Calculated properties

Compound & Symmetry & Functional & Remark & Result \\
\hline
EuAgSeF & P4/nmm & r2SCAN & - & net moment per formula unit 6.99 μB \\
paraelectric hexagonal YMnO3 & P63/mmc & PBE & other calculations of this phase find no net moment & total spin moment 4.0 μB per formula unit \\
AgCuMgSnTe4 & I-4 & r2SCAN+rVV10 & - & net moment per formula unit 0.00 μB \\
TaNiB & Cmcm, No. 63 & revTPSS & - & magnetic moment per formula unit 0.00 μB \\
CaLa2Cu2Pb2As4 & P-3m1 & r2SCAN & - & net magnetic moment 0.00 μB per formula unit \\
SrCa2(PO4)2 & R-3, No. 148 & HSE06 & - & net moment 0.00 μB/formula unit \\
B4As3S4 & P312, No. 149 & r2SCAN+rVV10 & - & net moment 0.00 μB/formula unit \\
TbFeSi2 & Cmcm, No. 63 & r2SCAN & 4f moments left out & magnetic moment 0.00 μB/formula unit \\
GdMn2GeSi & I4mm, No. 107 & r2SCAN & - & total spin moment 7.17 μB/formula unit \\
yuanjiangite (AuSn) & - & r2SCAN+rVV10 & - & total magnetic moment 0.00 μB/formula unit \\
TbMo6As2S6 & R-3, No. 148 & r2SCAN & 4f moments left out & magnetic moment 0.00 μB per formula unit \\
SrCa3Mn4O12 & Pmc2_1, No. 26 & r2SCAN+U & - & total spin moment per formula unit 0.00 μB \\
Ba2RhGa & R3m, No. 160 & r2SCAN+rVV10 & the magnetic order is undecided & total magnetic moment per formula unit 0.38 μB \\
KAg2SbS4 & I-42m, No. 121 & HSE06+D3 & - & magnetic moment 0.00 μB/formula unit \\
Co3Rh3Al2 & P4/mmm, No. 123 & r2SCAN & the magnetic order is undecided & total magnetic moment 6.71 μB per formula unit \\
Ti2NiRhSb2 & R3m, No. 160 & r2SCAN & - & net magnetic moment 0.00 μB/formula unit \\